trigonal Ir$_{2}$Sc$_{3}$ [#164]
functional: r²SCAN
N(E$_{F}$) with SOC: 0.58 per eV per atom
SOC-corrected cohesive energy: 5.88 eV/atom